With hybrid DFT (HSE06), we obtain for NiCuAl$_2$ (space group R3m) a volume of the unit cell (hexagonal axes) of 155.1 Å³ and a number of formula units Z of 3. With rVV10, we obtain for C22H8NiO6S12 (space group P21/c) a volume of the conventional unit cell (98 atoms) of 1382 Å³. Calculations on TiPdGe (space group F-43m) with PET-OMat-S (machine-learned potential) yield a volume of the unit cell (12 atoms) of 211.6 Å³. With r2SCAN+U, we obtain for monoclinic TmFe2O4 (space group C2/m) a unit cell volume of 172.3 Å³ and a number of formula units Z of 2. With DFT (r2SCAN), we obtain for HfO (space group P-62m) a cell volume of 74.64 Å³ and a number of formula units Z of 3. Calculations on GaOF (space group P41212) with hybrid DFT (HSE06) yield a unit cell volume of 137.3 Å³ and a number of atoms in the cell of 12. Calculations on 3R-MoSe$_2$ with optB88-vdW yield a volume of the unit cell (hexagonal axes, 9 atoms) of 192.3 Å³. Calculations on Sc$_3$TiGa$_2$Co$_6$ (space group Immm) with DFT (PBEsol) yield a cell volume V (24 atoms) of 311.3 Å³. With MACE-MPA-0 (machine-learned potential), we obtain for GaAlN$_2$ (space group P3m1) a cell volume V of 134.2 Å³, a number of formula units Z of 3 and a volume per atom of 11.18 Å³. Calculations on Mo$_2$Pt$_3$Pd (space group Pmm2) with DFT (PBEsol) yield a volume of the conventional unit cell of 88.52 Å³, a number of atoms in the cell of 6 and a volume per atom of 14.75 Å³. Calculations on LaLuO$_3$ (space group P6$_3$/mmc) with r2SCAN+rVV10 yield a unit-cell volume (10 atoms) of 160.6 Å³ and a volume per atom of 16.06 Å³. With CHGNet 0.3.0 (machine-learned potential), we obtain for PdCd (space group P-6m2) a unit cell volume (2 atoms) of 35.84 Å³. Calculations on CaCu$_2$SiS$_4$ (space group I-42m) with DFT (r2SCAN) yield a conventional cell volume of 313.4 Å³ and a number of atoms in the cell of 16. Calculations on InGa$_3$AsPSb$_2$ (space group Cm) with DFT (PBEsol) yield a unit cell volume of 418.6 Å³ and a number of atoms in the cell of 16. Calculations on Li$_4$Ge$_5$O$_{12}$ (space group I2$_1$2$_1$2$_1$) with DFT (r2SCAN) yield a cell volume V of 809.8 Å³ and a number of formula units Z of 4. With r2SCAN+rVV10, we obtain for BaNi2Ge (space group R-3m) a volume of the unit cell (hexagonal axes, Z = 3) of 241.8 Å³. With MACE-MPA-0 (machine-learned potential), we obtain for Ca2Lu3ScO8 (space group Cm) a unit-cell volume (Z = 2) of 366.5 Å³. Calculations on LaMo6O12 (space group I4/m) with hybrid DFT (HSE06) yield a unit cell volume of 839.8 Å³ and a number of formula units Z of 4. Calculations on Ag$_3$SbO$_4$ (space group P2/c) with DFT (r2SCAN) yield a volume of the unit cell (16 atoms) of 222.1 Å³ and a volume per atom of 13.88 Å³. Calculations on TlSbS$_2$ (space group R-3m) with hybrid DFT (HSE06) yield a unit cell volume (hexagonal axes) of 312.0 Å³ and a number of atoms in the cell of 12. With DFT (PBE), we obtain for 2H-InAs a unit cell volume of 118.4 Å³ and a number of atoms in the cell of 4. Calculations on YBiAl$_2$O$_6$ (space group I-42m) with DFT (PBE) yield a cell volume of 214.0 Å³ and a number of formula units Z of 2. Calculations on YAg$_2$ (space group P6/mmm) with DFT (r2SCAN) yield a unit-cell volume of 65.97 Å³ and a number of formula units Z of 1. Calculations on Zr2ZnC (space group Cmcm) with DFT (PBEsol) yield a cell volume of 255.0 Å³ and a number of formula units Z of 4.